Calculated properties

half-Heusler YPdBi (F-43m), holes / r2SCAN with spin–orbit coupling (remark: The undoped crystal's own electrons and holes change the coefficient by 10 μV/K or more up to 10¹⁹ per cm³ at 300 K, up to 10²⁰ at 600 K and up to 10²⁰ at 900 K, and the second set's often at heavier doping and lower temperature too. Those values, of which some even have their sign reversed, hang on the gap, and on giving electrons and holes the same relaxation time. HSE06 gives these bands a gap of 0.12 eV) / thermopower at 900 K for a doping level of 1e+18 cm⁻³: -20 μV K⁻¹ / thermopower at 900 K for a doping level of 1e+19 cm⁻³: -8 μV K⁻¹ / thermopower at 900 K for a doping level of 1e+20 cm⁻³: 78 μV K⁻¹
orthorhombic Ba(OH)2·3H2O (No. 62), holes / r2SCAN with spin–orbit coupling (remark: The holes are so heavy that they may hop rather than move in bands, which the calculation assumes) / thermopower at 300 K for a doping level of 1e+18 cm⁻³: 764 μV K⁻¹ / thermopower at 300 K for a doping level of 1e+19 cm⁻³: 566 μV K⁻¹ / thermopower at 300 K for a doping level of 1e+20 cm⁻³: 369 μV K⁻¹ / thermopower at 300 K for a doping level of 1e+21 cm⁻³: 180 μV K⁻¹